Computed values

| compound | symmetry | theory | volume of the conventional unit cell [Å³] | number of atoms in the cell | volume per atom [Å³] |
|---|---|---|---|---|---|
| Sc4CSeS2 | P2/m, monoclinic | PET-MAD-S 1.6 (machine-learned potential) | 138.2 | 8 | 17.27 |